Simulation summary

Within r²SCAN with HSE06 band edges, a fluorine substitutional on oxygen in CaAl2O(BO3)2 (space group R-3c) (Wyckoff position 6a at (0, 0, 0.25), chemical potentials most favourable to the defect) is found to have a formation energy with Fermi level in mid gap of 0.16 eV. Mo4Mn3 (space group P6/mmm) was studied in r2SCAN meta-GGA, where its volume equals 14 Å³/atom.